First-principles data

Crystal  Space group  Case  Theory  Remark  Result
Pu2Ti2O5S2  I4/mmm, tetragonal  -  r2SCAN  -  E_hull 0.0 meV per atom; E_coh 6.33 eV per atom; N(E_F) 0.07 per eV per atom; unrenormalised electronic heat capacity coefficient 1.9 mJ/(mol K²); density 7.18 g/cm³; energy of formation including the spin-orbit interaction -3.047 eV per atom
NiCu  P63/mmc  (10-10) surface, 6.4 Å film  PBEsol+DMFT  -  linear specific heat coefficient γ 18.250 mJ/(mol K²)
intermetallic MnPtZn2  Pmmn, orthorhombic  -  r2SCAN  -  E_hull 0.0 meV per atom; E_coh 3.46 eV per atom; N(E_F) 0.28 per eV per atom; unrenormalised electronic heat capacity coefficient 2.64 mJ/(mol K²); density 11.14 g/cm³; energy of formation including the spin-orbit interaction -0.481 eV per atom
intermetallic NiPdZn10  Imm2, orthorhombic  +1.5% uniaxial strain along [010]  PBEsol+DMFT  -  linear specific heat coefficient γ 8.65 mJ/(mol K²)
Na2Mg2P3O9N  P213, cubic  -  r2SCAN  -  C_V,m at 50 K 37 J/(mol K); C_V,m at 100 K 109 J/(mol K); C_V,m at 200 K 216 J/(mol K); C_V,m at 298 K 279 J/(mol K); C_V,m at 600 K 367 J/(mol K); C_V,m at 1000 K 401 J/(mol K)
Ba3Ag2P4  C2/m  -  r²SCAN+rVV10  -  E_hull 85 meV per atom; E_coh 3.87 eV per atom; N(E_F) 0.36 per eV per atom; unrenormalised electronic heat capacity coefficient 7.65 mJ/(mol K²); density 5.56 g/cm³
intermetallic CaZrNi2  P4/mmm, tetragonal  -  r2SCAN  -  E_hull 102 meV per atom; E_coh 4.50 eV per atom; N(E_F) 0.63 per eV per atom; unrenormalised electronic heat capacity coefficient 5.96 mJ/(mol K²); density 5.64 g/cm³
Rh5Pt4Zn  Pmmm  -  r2SCAN  -  E_hull 76 meV per atom; E_coh 5.22 eV per atom; N(E_F) 1.48 per eV per atom; unrenormalised electronic heat capacity coefficient 34.9 mJ/(mol K²); density 15.77 g/cm³; energy of formation including the spin-orbit interaction -0.089 eV per atom
1T-VSe2  P-3m1, trigonal  -  PBEsol+DMFT  -  linear specific heat coefficient γ 12.462 mJ/(mol K²)
alpha-Cu3V2O8  P-1, triclinic  -  harmonic phonons (r²SCAN+U, with PBEsol+U's Born charges)  -  ω_upper/ω_lower of the lowest-lying phonon gap (r2SCAN+U, 1 if none) 1.07; vibrational zero-point energy at the r2SCAN+U level 70.9 meV per atom; phonon entropy at 298 K calculated with r²SCAN+U 263 J/(mol K); r2SCAN+U harmonic constant-volume heat capacity at 298 K 240 J/(mol K)
intermetallic Mg3Ir2RhGa3  P-62m, hexagonal  -  PBEsol+DMFT  -  linear specific heat coefficient γ 8.883 mJ/(mol K²)
intermetallic TiTaCrRh  P4mm, tetragonal  -  r2SCAN  -  E_hull 53 meV per atom; E_coh 5.76 eV per atom; N(E_F) 0.38 per eV per atom; unrenormalised electronic heat capacity coefficient 3.60 mJ/(mol K²); density 10.86 g/cm³; energy of formation including the spin-orbit interaction -0.375 eV per atom
A15 Mo3Al  Pm-3n  -  r2SCAN  -  phonon entropy at 50 K 3.6 J/(mol K); phonon entropy at 100 K 22.8 J/(mol K); phonon entropy at 200 K 66.4 J/(mol K); phonon entropy at 298 K 100.4 J/(mol K); phonon entropy at 600 K 166.0 J/(mol K); phonon entropy at 1000 K 216.0 J/(mol K)
tantalum zirconium titanium nitride TaZr3Ti2N6  P-3m1, trigonal  -  PBEsol+DMFT  -  linear specific heat coefficient γ 10.15 mJ/(mol K²)
Fe-B-Si amorphous alloy (11.2 at.% B and 8.6 at.% Si, balance Fe)  -  -  r2SCAN  a learned potential made the glass  vibrational contribution to the entropy at 300 K 3.16 k_B per atom; zero point energy E_ZP 46.1 meV per atom
TaOsTe4  Pmn21  -  r²SCAN+rVV10  -  E_hull 7 meV per atom; E_coh 4.78 eV per atom; N(E_F) 0.36 per eV per atom; unrenormalised electronic heat capacity coefficient 5.04 mJ/(mol K²); density 9.34 g/cm³; energy of formation including the spin-orbit interaction -0.278 eV per atom